When the lithium hafnium molybdenum oxide Li₂HfMoO₆ (R3, rhombohedral) is calculated with r²SCAN, the magnetic moment is 0.00 μB per formula unit.